Br substituting for Se in rock-salt PbSe (Fm-3m) (1 in 16) was studied in SevenNet-l3i5 (machine-learned potential), where its ΔE_sub equals -0.33 eV. Within r²SCAN+U shifted to the HSE06 gap, Cs2VH4F10 (P21/c) is found to have an absorption threshold for vertical transitions at α = 1 μm⁻¹ of 6.21 eV, a computed optical absorption onset relative to Eg of 2.65 eV, an absorption threshold for vertical transitions at α = 10 μm⁻¹ of 6.54 eV, a direct absorption coefficient at 589 nm of 0.00 per μm and a theoretical maximum power conversion efficiency of a 0.5 μm thick solar cell from direct absorption of 0.0 %. tetragonal Al₆AuBa (No. 123) was studied in GGA-PBEsol, where its atomic volume equals 20.8 Å^3/atom. K2ScInI4Br2 (P-1) was studied in GGA-PBEsol (remark: without LO-TO splitting), where its highest phonon wavenumber at q = 0 (without LO–TO splitting) equals 240 cm⁻¹.